[r2SCAN] Pr2(HPO3)3·H2O in P2_1/c: electron effective mass along a direction 22° from [101] = 4.7 m₀, electron effective mass along b = 11 m₀, m_e* along [10−1] = 38 m₀
[r²SCAN+rVV10] Rb2InP in Amm2: m_e*[100] = 0.44 m₀, electron effective mass along b = 0.97 m₀, electron mass parallel to the c-axis = 16 m₀
[r²SCAN+U] Rb3PbMn2F9 in P-3m1: conduction-band effective mass parallel to the ab plane = 2.0 m₀, electron mass parallel to the c-axis = 2.1 m₀
[r2SCAN] Cu5O2(AsO4)2 in P-1: electron m* at 31° relative to the c axis = 2.1 m₀, conduction-band effective mass 40° off the ac-plane normal = 3.1 m₀, effective mass of conduction electrons along a direction inclined 20° to the reciprocal lattice vector a* = 6.8 m₀
[r²SCAN+rVV10] RbAgCdSe2 in Cmme: electron effective mass along b = 0.19 m₀, m_e*[100] = 0.33 m₀, electron mass parallel to the c-axis = 0.37 m₀
[r²SCAN+rVV10] PbVF7 in P-1: effective mass of conduction electrons along a direction inclined 14° to the reciprocal lattice vector a* = 16 m₀, electron m* at 15° relative to the c axis = 20 m₀
[r²SCAN+rVV10] C18H18AuN6NaO2S6 in P-1: electron effective mass along b = 3.7 m₀
[r2SCAN] Gd2(C2O4)(HPO3)2·4H2O in P-1: electron effective mass along a direction 4° from [011] = 9.3 m₀, effective mass of conduction electrons along a direction inclined 5° to the reciprocal lattice vector a* = 19 m₀